Calculated properties

When tetragonal V5P4 (I4/m) is calculated with DFT (r2SCAN), the elastic constant C11 is 216 GPa, the elastic constant C12 is 127 GPa, the elastic constant C13 is 64.2 GPa, the elastic constant C33 is 201 GPa, the elastic constant C44 is 118 GPa and the elastic constant C66 is 87.4 GPa.
When triclinic MgV2O4 (P1) is calculated with r2SCAN+U, the elastic constant C44 is 66.0 GPa, the elastic constant C55 is 64.5 GPa, the elastic constant C66 is 73.7 GPa, the elastic constant C14 is 19.5 GPa, the elastic constant C15 is 0.0 GPa and the elastic constant C16 is -0.1 GPa.
When Al19CrO30 (P1) is calculated with r2SCAN+U, the elastic constant C44 is 152 GPa, the elastic constant C55 is 152 GPa, the elastic constant C66 is 162 GPa, the elastic constant C14 is 27.7 GPa, the elastic constant C15 is 1.6 GPa and the elastic constant C16 is -3.7 GPa.
When monoclinic Ca2ZnAsN (P2_1/m) is calculated with DFT (r2SCAN), the elastic constant C11 is 121 GPa, the elastic constant C12 is 43.3 GPa, the elastic constant C13 is 37.8 GPa, the elastic constant C22 is 166 GPa, the elastic constant C23 is 26.0 GPa and the elastic constant C33 is 102 GPa.
When monoclinic Am2O2I (C2/m) is calculated with DFT (r2SCAN), the elastic constant C44 is 15.8 GPa, the elastic constant C55 is 20.1 GPa, the elastic constant C66 is 23.1 GPa, the elastic constant C15 is 2.9 GPa, the elastic constant C25 is -0.8 GPa and the elastic constant C35 is 1.4 GPa.
We ran DFT (r2SCAN) on trigonal Rb2PbF6 (P-3m1) and found that its elastic constant C11 is 48.7 GPa, its elastic constant C12 is 19.5 GPa, its elastic constant C13 is 18.7 GPa, its elastic constant C33 is 39.1 GPa, its elastic constant C44 is 15.6 GPa and its elastic constant C14 is -1.8 GPa.
We ran DFT (r2SCAN) on tetragonal SrPd2SbAs (I4/mmm) and found that its elastic constant C11 is 121 GPa, its elastic constant C12 is 65.1 GPa, its elastic constant C13 is 66.3 GPa, its elastic constant C33 is 148 GPa, its elastic constant C44 is 34.3 GPa and its elastic constant C66 is 24.1 GPa.
We ran DFT (r2SCAN) on orthorhombic Na4AuTl (Fmmm) and found that its elastic constant C11 is 51.6 GPa, its elastic constant C12 is 14.9 GPa, its elastic constant C13 is 9.3 GPa, its elastic constant C22 is 32.5 GPa, its elastic constant C23 is 6.3 GPa and its elastic constant C33 is 48.2 GPa.
When Zn(AsF6)2 (P-1) is calculated with r2SCAN+rVV10, the elastic constant C24 is -0.7 GPa, the elastic constant C25 is 0.4 GPa, the elastic constant C26 is 1.2 GPa, the elastic constant C34 is -0.3 GPa, the elastic constant C35 is -3.0 GPa and the elastic constant C36 is 2.7 GPa.
When C6H8N10 (P21/c) is calculated with r2SCAN+rVV10, the elastic constant C46 is 14.0 GPa.
We ran DFT (r2SCAN) on tetragonal Sr3Zn2Ga (P4/mmm) and found that its elastic constant C11 is 51.8 GPa, its elastic constant C12 is 18.4 GPa, its elastic constant C13 is 19.3 GPa, its elastic constant C33 is 52.0 GPa, its elastic constant C44 is 26.2 GPa and its elastic constant C66 is 25.2 GPa.
When orthorhombic SmCoGe (Pnma) is calculated with DFT (r2SCAN), the elastic constant C44 is 74.7 GPa, the elastic constant C55 is 52.4 GPa and the elastic constant C66 is 70.8 GPa.
When Mg2ZrGa (P4/mmm) is calculated with DFT (r2SCAN), the elastic constant C11 is 124 GPa, the elastic constant C12 is 71.2 GPa, the elastic constant C13 is 39.8 GPa, the elastic constant C33 is 133 GPa, the elastic constant C44 is 64.8 GPa and the elastic constant C66 is 76.0 GPa.
We ran DFT (r2SCAN) on monoclinic ZnGeN2 (P2_1/c) and found that its elastic constant C46 is 6.2 GPa.
We ran DFT (r2SCAN) on Y3Rh8Bi (R3m) and found that its elastic constant C11 is 238 GPa, its elastic constant C12 is 126 GPa, its elastic constant C13 is 119 GPa, its elastic constant C33 is 262 GPa, its elastic constant C44 is 46.5 GPa and its elastic constant C14 is -0.5 GPa.
When LaV3O9 (P21/m) is calculated with DFT (r2SCAN), the elastic constant C44 is 39.8 GPa, the elastic constant C55 is 38.4 GPa, the elastic constant C66 is 9.5 GPa, the elastic constant C15 is -24.3 GPa, the elastic constant C25 is -28.4 GPa and the elastic constant C35 is -23.8 GPa.